Simulation summary

compound & space group & case & theory & result \\
\hline
H$_{6}$Li$_{4}$Zn & Cc, no. 9 & - & HSE06 hybrid DFT & theoretical bandgap 5.18 eV \\
CSSc$_{4}$Te$_{2}$ & P2/m, no. 10 & - & HSE06 hybrid DFT & bandgap calculated with spin–orbit coupling (SOC) 0.00 eV \\
BaCeF$_{8}$Na$_{2}$ & I$\bar{4}$m2, no. 119 & - & r2SCAN meta-GGA & zz component of the F electric-field-gradient tensor in its principal axis system 3.95 ×10²¹ V/m²; electric field gradient asymmetry η at the fluorine nucleus 0.20 \\
Ru$_{3}$W & P6$_{3}$/mmc, no. 194 & - & Eliashberg theory (on r2SCAN's linear response, with PBEsol's spin-orbit correction) & r2SCAN electronic specific heat coefficient γ, including any spin-orbit correction 20.29 mJ/(mol K²); r2SCAN superconducting critical temperature from the anisotropic Eliashberg equations with any spin–orbit coupling (SOC) correction applied 10.7 K; electron-phonon coupling parameter λ$_{el}$-ph 0.89; superconducting critical temperature T$_{c}$ (isotropic Migdal–Eliashberg, r2SCAN, with any spin–orbit coupling correction) 9.7 K; relative width of the superconducting gap distribution on the Fermi surface in r2SCAN, with any spin-orbit coupling correction 40 %; r2SCAN London penetration depth λ$_{L}$ in the clean limit, including any SOC correction 51 nm \\
Ge$_{2}$Mn$_{3}$V$_{2}$ & R3m, no. 160 & - & r2SCAN meta-GGA & interband contribution to ε$_{2}$ at 3 eV 15; interband contribution to ε$_{2}$ at 5 eV 11 \\
Pd$_{2}$Rh$_{2}$Ru & P$\bar{3}$m1, no. 164 & - & r2SCAN meta-GGA & mean Bader charge on ruthenium atoms 0.18 e; mean Bader charge on rhodium atoms -0.03 e; mean Bader charge on palladium atoms -0.06 e \\
GaLiO$_{4}$V & C2/m, no. 12 & - & HSE06 hybrid DFT & magnitude of the largest V magnetic moment within atomic spheres 0.81 Bohr magnetons \\
CuHg2AlTe4 & Pmn21 & -3% uniaxial strain along [100], other dimensions held & DFT (PBEsol) & median photon energy of the optical transitions 3.286 eV; energy relative to the unstrained structure 6.668 meV atom⁻¹; longitudinal stress in uniaxial tension (+) or compression (−) -2.325 GPa \\